Computed values

compound & space group & theory & result \\
\hline
MgHgSn2P4 & No. 82 & HSE06 hybrid DFT & volume of the unit cell 401.4 Å³; number of formula units Z 2 \\
ordered ZnS0.6Se0.2Te0.2 & No. 20 & PET-OMAD-S (machine-learned potential) & volume of the unit cell (40 atoms) 857.1 Å³ \\
P2TeO8 & C2/m & r2SCAN+D3(BJ) & volume of the unit cell (Z = 2) 320.3 Å³; volume per atom 14.56 Å³ \\
Cu3Ge (copper germanide) & No. 221 & DFT (PBEsol) & volume of the unit cell 49.34 Å³; number of atoms in the cell 4 \\
HfZrSe2S2 & No. 156 & r2SCAN+rVV10 & volume of the unit cell 144.0 Å³; number of formula units Z 1 \\
Y2Se3 & Fddd & r2SCAN meta-GGA & volume of the unit cell 2328 Å³; number of formula units Z 16; volume per atom 29.10 Å³ \\
MoGeSi & No. 65 & r2SCAN meta-GGA & volume of the unit cell (Z = 4) 170.6 Å³; volume per atom 14.22 Å³ \\
ScMo5 & No. 65 & PET-OMAD-S (machine-learned potential) & volume of the unit cell (12 atoms) 189.3 Å³ \\
In3PAs2 & No. 44 & PET-OMat-S (machine-learned potential) & volume of the unit cell 342.5 Å³; number of atoms in the cell 12 \\
wurtzite AlP & P63mc & GFN1-xTB (tight binding) & volume of the unit cell 86.02 Å³; number of formula units Z 2 \\
ordered Zn0.4Cd0.2Hg0.4Se0.4Te0.6 & No. 1 & r2SCAN meta-GGA & volume of the unit cell 601.4 Å³; number of atoms in the cell 20 \\
MoRu2Zn & Fm-3m & HSEsol & volume of the unit cell 216.9 Å³; number of atoms in the cell 16 \\
B2 YRh & - & r2SCAN meta-GGA & volume of the unit cell (2 atoms) 39.87 Å³ \\
Co2InSe3 & No. 119 & r2SCAN meta-GGA & volume of the unit cell 281.3 Å³; number of formula units Z 2 \\
AgZn2BO4 & I-42m & r2SCAN+rVV10 & volume of the unit cell 164.8 Å³; number of formula units Z 2; volume per atom 10.30 Å³ \\
AuIn2Sn2 & No. 42 & PET-OMAD-S (machine-learned potential) & volume of the unit cell (20 atoms) 475.8 Å³; volume per atom 23.79 Å³ \\
KTi3TaO9 & No. 31 & r2SCAN meta-GGA & volume of the unit cell (28 atoms) 361.2 Å³ \\
BaCaSn2O6 & No. 38 & rigid-ion Morse (force field) & volume of the unit cell 270.0 Å³; number of formula units Z 2; volume per atom 13.50 Å³ \\
CoNiPtCu4 & No. 15 & EAM (force field) & volume of the unit cell 323.2 Å³; number of atoms in the cell 28 \\
zinc-blende InSb & F-43m & DFT-LDA & volume of the unit cell 268.3 Å³; number of atoms in the cell 8 \\
PdGa2Se4 & No. 136 & r2SCAN+rVV10 & volume of the unit cell (Z = 4) 647.9 Å³ \\
NbP3 & No. 62 & r2SCAN meta-GGA & volume of the unit cell 263.8 Å³; number of atoms in the cell 16 \\
NaNiTe & No. 129 & r2SCAN+rVV10 & volume of the unit cell (Z = 2) 124.9 Å³; volume per atom 20.81 Å³ \\
Sn4Se3Te & No. 47 & r2SCAN meta-GGA & volume of the unit cell 228.2 Å³; number of formula units Z 1 \\